Simulation summary

Q: What does PBEsol give for Al4 Ni5 Si1 [P4/mmm, no. 123]?
A: The lowest optical phonon at the zone centre (negative if imaginary) is 93.47 cm⁻¹.

Q: What does r2SCAN give for Sr2MnSnO6 [I4/m] (-1.2% biaxial strain in the (001) plane)?
A: The lowest optical phonon at the zone centre (negative if imaginary) is 86.00 cm⁻¹.

Task: estimate the PBEsol result for Ir1 Nb8 [I4/mmm, no. 139].
Answer: lowest optical phonon at the zone centre (negative if imaginary) 104.5 cm⁻¹

Task: estimate the PET-OMAD-S+D3(BJ) (machine-learned potential) result for Ag1 H4 Mo1 N1 Se4 [I-4, no. 82] (in the AgH<sub>4</sub>MoNS<sub>4</sub> lattice).
Answer: lowest optical phonon at the zone centre (negative if imaginary) -187.0 cm⁻¹